Calculated properties

Crystal & Symmetry & Method & Remark & Result \\
\hline
SbSi$_{15}$F$_{64}$ & P$\bar{4}$3m & rev-vdW-DF2 & - & volume of the unit cell (Z = 1) 1302 Å³ \\
Sn$_{2}$BeMgAs$_{4}$ & I$\bar{4}$ & r2SCAN+rVV10 & - & volume of the unit cell 392.8 Å³; number of formula units Z 2 \\
SnGe & P6$_{3}$mc & DFT (LDA) & - & volume of the unit cell 113.0 Å³; number of formula units Z 2; volume per atom 28.25 Å³ \\
AgVZr$_{2}$N & P4/mmm & DFT (r2SCAN) & - & volume of the unit cell (Z = 1) 80.80 Å³; volume per atom 16.16 Å³ \\
ScGa2AlN4 & P-42m & DFT (r2SCAN) & - & volume of the unit cell 95.33 Å³; number of formula units Z 1 \\
CdCu$_{2}$O$_{4}$ & I4$_{1}$/amd & PET-OMat-S (machine-learned potential) & - & volume of the unit cell 366.0 Å³; number of formula units Z 4 \\
VCu$_{2}$O$_{5}$ & P2$_{1}$/c & r2SCAN+U+rVV10 & - & volume of the unit cell (Z = 4) 400.0 Å³ \\
B1 BaTe & - & HSEsol & - & volume of the unit cell 338.0 Å³; number of formula units Z 4; volume per atom 42.25 Å³ \\
Ir$_{3}$Co$_{5}$RhTi$_{3}$ & P2/m & DFT-PBEsol & doubtful: two programs disagree under PBEsol & volume of the unit cell (12 atoms) 148.7 Å³; volume per atom 12.39 Å³ \\
SrCS$_{3}$ & R3c & r2SCAN+rVV10 & - & volume of the unit cell (hexagonal axes) 663.3 Å³; number of formula units Z 6; volume per atom 22.11 Å³ \\
SnSi$_{2}$O$_{6}$ & C222 & DFT-PBE & - & volume of the unit cell (18 atoms) 296.6 Å³ \\
CSi$_{3}$ & P3m1 & GFN1-xTB (tight binding) & - & volume of the unit cell (Z = 2) 130.4 Å³ \\
HfAl$_{3}$ZnN$_{5}$ & R3m & r2SCAN+rVV10 & - & volume of the unit cell (hexagonal axes, 60 atoms) 668.4 Å³ \\
Sn7Ge3Si2 & P3m1 & PET-MAD-S 1.6+D3(BJ) (machine-learned potential) & - & volume of the unit cell (Z = 1) 350.1 Å³ \\
AlGaAsSb & P3m1 & PET-MAD-S 1.6 (machine-learned potential) & - & volume of the unit cell (4 atoms) 104.6 Å³ \\
Ag$_{6}$AsPO$_{8}$ & P23 & DFT-PBE & - & volume of the unit cell (Z = 1) 236.4 Å³; volume per atom 14.77 Å³ \\